r²SCAN gives Ga2B3N3P2 in I-4m2 a conventional cell volume of 205.5 Å³ and a number of atoms in the cell of 20.